First-principles data

According to r²SCAN+rVV10, PbSb2Te4 [R-3m] has a density of 6.92 g/cm³ and a cohesive energy of 2.88 eV/atom.
According to DFT-r2SCAN, the Mn-Ni compound Mn₃Ni [No. 139] has a density of 7.19 g/cm³, an energy above competing phases of 22 meV/atom, a cohesive energy of 3.71 eV/atom and a states at Fermi level of 0.59 per eV per atom.
According to DFT-r2SCAN, Cu3Au-type Pt₃Cr has a density of 17.85 g/cm³, an energy above competing phases of -9 meV/atom, a cohesive energy of 5.47 eV/atom and a states at Fermi level of 1.25 per eV per atom.
According to DFT-r2SCAN, Nb2VN3 [P-62m] has a density of 7.63 g/cm³, an energy above competing phases of 62 meV/atom, a cohesive energy of 6.60 eV/atom and a states at Fermi level of 0.09 per eV per atom.
At the r²SCAN+rVV10 level, amorphous Si₀.₅₈Ba₀.₂₆Zr₀.₁₆O₁.₇₄ (remark: a learned potential made the glass) shows a density of 3.762 g/cm³, a Young's modulus of 64.630 GPa, a mean coordination of the cations of 5.253, a mean bond length of 2.166 Å and a formation energy of -3.204 eV/atom.
According to DFT-r2SCAN, VSbO₄ [No. 109] has a density of 5.96 g/cm³ and a cohesive energy of 5.17 eV/atom. Experiment gives VSbO4 (P42/mnm) a density of 5980 kg/m³.
According to r²SCANh, TaTi₂ScZn₂O₁₀ [No. 57] has a density of 5.30 g/cm³ and an energy above competing phases of 42 meV/atom.
According to r²SCAN+rVV10, MgCdTe2 [R3m] has a density of 4.79 g/cm³, an energy above competing phases of 2 meV/atom and a cohesive energy of 2.81 eV/atom.
At the DFT-r2SCAN level, the strontium niobium vanadium nitride Sr₃₂NbV₇N₃₂ [No. 1] shows a density of 4.55 g/cm³, an energy above competing phases of 25 meV/atom and a cohesive energy of 4.57 eV/atom.
According to DFT-r2SCAN, the thallium ytterbium zinc chloride TlYbZnCl₇ [No. 2] has a density of 3.98 g/cm³, an energy above competing phases of 22 meV/atom and a cohesive energy of 3.10 eV/atom.
According to DFT-r2SCAN, the tungsten molybdenum oxide W₁₁MoO₃₆ [No. 47] has a density of 6.24 g/cm³.
At the DFT-r2SCAN level, Fe₆₉Ni₂₁Zr₁₀ glass (remark: a learned potential made the glass) shows a density of 7.78 g/cm³.
At the DFT-r2SCAN level, Co5Al6 [P-3m1] shows a density of 5.62 g/cm³, an energy above competing phases of 65 meV/atom, a cohesive energy of 4.55 eV/atom and a states at Fermi level of 0.45 per eV per atom.
At the r²SCAN+rVV10 level, the calcium gallium selenide Ca₂Ga₂Se₅ [No. 164] shows a density of 4.39 g/cm³, an energy above competing phases of 81 meV/atom and a cohesive energy of 4.02 eV/atom.
At the DFT-r2SCAN level, BaMgSbF [P4/nmm] shows a density of 4.81 g/cm³, an energy above competing phases of -29 meV/atom and a cohesive energy of 4.00 eV/atom.
According to r²SCAN+rVV10, amorphous SiCaOxNy (Si:Ca = 82:18, O:N = 38:62) (remark: a learned potential made the glass) has a density of 2.870 g/cm³, a Young's modulus of 144.917 GPa, a mean coordination of the cations of 4.402, a mean bond length of 1.915 Å and a formation energy of -1.809 eV/atom.
According to DFT-r2SCAN, the Mn-Ir compound MnIr₂ [No. 65] has a density of 17.57 g/cm³, an energy above competing phases of 23 meV/atom, a cohesive energy of 6.13 eV/atom and a states at Fermi level of 0.58 per eV per atom.
At the r²SCAN+rVV10 level, amorphous Hf₀.₅₉La₀.₂₄Al₀.₁₇O₁.₇₉₅ (remark: a learned potential made the glass) shows a density of 7.690 g/cm³, a Young's modulus of 122.997 GPa, a mean coordination of the cations of 6.168, a mean bond length of 2.177 Å and a formation energy of -3.664 eV/atom.
According to a learned potential, amorphous Al₀.₆₇Ta₀.₂₆Si₀.₀₇O₁.₇₉₅ has a density of 4.442 g/cm³, a number density of 78.050 atoms/nm³ and a mean coordination of the cations of 4.704.
At the DFT-r2SCAN level, the Ti-V compound Ti₃₅V [No. 187] shows a density of 4.62 g/cm³, an energy above competing phases of 34 meV/atom, a cohesive energy of 4.66 eV/atom and a states at Fermi level of 0.86 per eV per atom.
At the DFT-r2SCAN level, the tantalum palladium germanide TaPdGe [No. 189] shows a density of 12.66 g/cm³, a mean distance to the nearest neighbour of 2.552 Å, a lattice constant a of 6.533 Å, a lattice constant c of 3.833 Å and a mean distance from the Pd site to its 12 nearest neighbours of 2.815 Å.
At the a learned potential level, amorphous Al₀.₅₇Si₀.₃₄Sc₀.₀₉O₁.₆₇ shows a density of 2.725 g/cm³, a number density of 78.664 atoms/nm³ and a mean coordination of the cations of 4.364.
At the DFT-r2SCAN level, the calcium cobalt nitride CaCoN [No. 123] shows a density of 4.16 g/cm³, an energy above competing phases of 23 meV/atom and a cohesive energy of 4.55 eV/atom.
At the r²SCAN+rVV10 level, amorphous Sn₀.₇₆Ga₀.₁₆Hf₀.₀₈O₁.₉₂ (remark: a learned potential made the glass) shows a density of 6.643 g/cm³, a Young's modulus of 124.408 GPa, a mean coordination of the cations of 5.760, a mean bond length of 2.048 Å and a formation energy of -1.929 eV/atom.